r²SCAN+rVV10 gives BaCdTe2 in I4/mcm a volume of the unit cell (16 atoms) of 529.4 Å³ and a volume per atom of 33.09 Å³.

r²SCAN predicts that Ta5Ga2Sn in Fmmm has a cell volume V (64 atoms) of 1110 Å³.

r²SCAN predicts that CaZnGa4O8 in F-43m has a volume of the unit cell (56 atoms) of 620.5 Å³.

GGA-PBEsol predicts that SnSiO4 in I41/a has a conventional cell volume of 234.7 Å³ and a number of formula units Z of 4.

LDA gives Cs2RbIrO6 in Fm-3m a unit cell volume of 711.5 Å³ and a number of formula units Z of 4.

r²SCAN+rVV10 predicts that Tl2Pb2Te3 in I213 has a cell volume (28 atoms) of 941.4 Å³.

vdW-DF3-opt1 predicts that SrMgGa3 in I-4m2 has a unit-cell volume of 215.8 Å³ and a number of formula units Z of 2.

r²SCAN predicts that Fe3Rh4Ga in P4/mmm has a volume of the conventional unit cell of 107.1 Å³ and a number of atoms in the cell of 8.

GGA-PBE predicts that Li2O in Fm-3m has a volume of the unit cell of 103.0 Å³ and a number of formula units Z of 4.

r²SCAN+rVV10 gives Fr2NbBr5Cl in I4mm a volume of the unit cell of 624.6 Å³ and a number of formula units Z of 2.

HISS+SOC gives AlAsO4 in P21 a volume of the unit cell of 205.7 Å³ and a number of formula units Z of 2.

HSE gives Ca2Si5N8 in Pmn21 a unit cell volume (Z = 2) of 353.7 Å³ and a volume per atom of 11.79 Å³.